Ti3SnO8 (Cmmm, no. 65), (100)-oriented surface
functional: r2SCAN
E_surf: 0.7 J m-2

SmRuGe (P4/nmm, no. 129)
functional: r2SCAN
absorptive part of the interband relative permittivity at 0.5 eV: 48
absorptive part of the interband relative permittivity at 0.75 eV: 24
absorptive part of the interband relative permittivity at 1 eV: 23
absorptive part of the interband relative permittivity at 1.25 eV: 21
absorptive part of the interband relative permittivity at 1.5 eV: 18
absorptive part of the interband relative permittivity at 2 eV: 14

AgIn6Sn (P-1, no. 2)
functional: r2SCAN
Ag–In nearest-neighbor distance: 2.85 Å
In–Sn nearest-neighbor distance: 3.00 Å

TaNb6V (Cmmm, no. 65)
functional: r2SCAN
electron occupation of the 5d subshell per tantalum atom: 4.0
band center ε_5d − E_F of occupied Ta states: -1.67 eV
electron occupation of the 4d subshell per niobium atom: 4.3
band center ε_4d − E_F of occupied Nb states: -1.71 eV
electron occupation of the 3d subshell per vanadium atom: 3.7
band center ε_3d − E_F of occupied V states: -1.43 eV

Ba2SrWO6 (R-3, no. 148), Eu substitutional on Sr (Eu_Sr)
functional: r2SCAN with HSE06 band edges
remark: Its formation energy is below zero at every Fermi level, so either the crystal takes up this defect in bulk, or a competing phase that would limit it isn't listed
unpaired electron count at charge +3: 4
unpaired electron count at charge +2: 5
unpaired electron count at charge +1: 6
unpaired electron count at charge 0: 7

alpha-CsHF2, electron transport
functional: r2SCAN+SOC
Seebeck coefficient at 600 K and a carrier concentration of 1e+18 cm⁻³: -501 μV/K
Seebeck coefficient at 600 K and a carrier concentration of 1e+19 cm⁻³: -305 μV/K
Seebeck coefficient at 600 K and a carrier concentration of 1e+20 cm⁻³: -129 μV/K

MgLa2Si2 (P4/mbm, no. 127)
functional: LAK
near-Fermi-level density of states (DOS, window half-width ≈ 0.4 eV): 0.314 states/eV per atom

C16H20F12O4 (P-1, no. 2)
functional: r2SCAN+rVV10 shifted to the HSE06 gap
589 nm refractive index for polarization 47° off the c-axis: 1.49
refractive index n at 32° from [010] (λ = 589 nm): 1.50
refractive index at 589 nm in a direction 38° from the a axis: 1.52